When non-crystalline LaAlZrScOx (La:Al:Zr:Sc = 49:23:16:12) is calculated with r2SCAN+rVV10 (remark: a learned potential made the glass; this method failed its lab check; its conductivities tend to be low), the thermal conductivity (Allen-Feldman, 300 K) is 0.805 W m⁻¹ K⁻¹ and the thermal diffusivity α at room temperature is 0.356 mm²/s. We ran r2SCAN+rVV10 on amorphous Hf60Si40 oxynitride with 50% N (remark: a learned potential made the glass; this method failed its lab check; its conductivities tend to be low) and found that its thermal conductivity (Allen-Feldman, 300 K) is 0.661 W m⁻¹ K⁻¹ and its thermal diffusivity α at room temperature is 0.294 mm²/s. We ran r2SCAN+rVV10 on non-crystalline B₀.₈₉₆C₀.₁₀₄:H (33 at.% H, 1.481 g/cc) (remark: a learned potential made the glass; the alloy has partly unmixed; this method failed its lab check; its conductivities tend to be low) and found that its thermal conductivity (Allen-Feldman, 300 K) is 0.589 W m⁻¹ K⁻¹ and its thermal diffusivity α at room temperature is 0.294 mm²/s. We ran r2SCAN+rVV10 on non-crystalline P–Se (11 at.% P and 89 at.% Se) (remark: a learned potential made the glass; this method failed its lab check; its conductivities tend to be low) and found that its thermal conductivity (Allen-Feldman, 300 K) is 0.136 W m⁻¹ K⁻¹ and its thermal diffusivity α at room temperature is 0.106 mm²/s. We ran r2SCAN+rVV10 on non-crystalline Si-Al-O-N (cation ratio Si:Al = 73:27, N/(N+O) = 0.62) (remark: a learned potential made the glass; this method failed its lab check; its conductivities tend to be low) and found that its thermal conductivity (Allen-Feldman, 300 K) is 1.26 W m⁻¹ K⁻¹ and its thermal diffusivity α at room temperature is 0.610 mm²/s. We ran r2SCAN+rVV10 on non-crystalline In–Ge–Se (12 at.% In, 23 at.% Ge and 65 at.% Se) (remark: a learned potential made the glass; this method failed its lab check; its conductivities tend to be low) and found that its thermal conductivity (Allen-Feldman, 300 K) is 0.158 W m⁻¹ K⁻¹ and its thermal diffusivity α at room temperature is 0.121 mm²/s. When non-crystalline Al-Ba-O-N (cation ratio Al:Ba = 61:39, N/(N+O) = 0.17) is calculated with r2SCAN+rVV10 (remark: a learned potential made the glass; this method failed its lab check; its conductivities tend to be low), the thermal conductivity (Allen-Feldman, 300 K) is 0.661 W m⁻¹ K⁻¹ and the thermal diffusivity α at room temperature is 0.344 mm²/s. When non-crystalline Ge–Te–S (17 at.% Ge, 33 at.% Te and 50 at.% S) is calculated with r2SCAN+rVV10 (remark: a learned potential made the glass; this method failed its lab check; its conductivities tend to be low), the thermal conductivity (Allen-Feldman, 300 K) is 0.142 W m⁻¹ K⁻¹ and the thermal diffusivity α at room temperature is 0.114 mm²/s. When non-crystalline Si-Sr-O-N (cation ratio Si:Sr = 95:5, N/(N+O) = 0.48) is calculated with r2SCAN+rVV10 (remark: a learned potential made the glass; this method failed its lab check; its conductivities tend to be low), the thermal conductivity (Allen-Feldman, 300 K) is 1.04 W m⁻¹ K⁻¹ and the thermal diffusivity α at room temperature is 0.548 mm²/s. When non-crystalline LaHfOx (La:Hf = 54:46) is calculated with r2SCAN+rVV10 (remark: a learned potential made the glass; this method failed its lab check; its conductivities tend to be low), the thermal conductivity (Allen-Feldman, 300 K) is 0.735 W m⁻¹ K⁻¹ and the thermal diffusivity α at room temperature is 0.331 mm²/s. When amorphous Si61Y39 oxynitride with 14% N is calculated with r2SCAN+rVV10 (remark: a learned potential made the glass; this method failed its lab check; its conductivities tend to be low), the thermal conductivity (Allen-Feldman, 300 K) is 0.776 W m⁻¹ K⁻¹ and the thermal diffusivity α at room temperature is 0.370 mm²/s. We ran r2SCAN+rVV10 on non-crystalline Si-O-N (N/(N+O) = 0.29) (remark: a learned potential made the glass; the cells have voids; this method failed its lab check; its conductivities tend to be low) and found that its thermal conductivity (Allen-Feldman, 300 K) is 0.964 W m⁻¹ K⁻¹ and its thermal diffusivity α at room temperature is 0.554 mm²/s. When amorphous Si73C27 at 2.321 g/cm³ is calculated with r2SCAN+rVV10 (remark: a learned potential made the glass; this method failed its lab check; its conductivities tend to be low), the thermal conductivity (Allen-Feldman, 300 K) is 0.736 W m⁻¹ K⁻¹ and the thermal diffusivity α at room temperature is 0.423 mm²/s. We ran r2SCAN+rVV10 on non-crystalline Ge–Se (41 at.% Ge and 59 at.% Se) (remark: a learned potential made the glass; this method failed its lab check; its conductivities tend to be low) and found that its thermal conductivity (Allen-Feldman, 300 K) is 0.174 W m⁻¹ K⁻¹ and its thermal diffusivity α at room temperature is 0.125 mm²/s.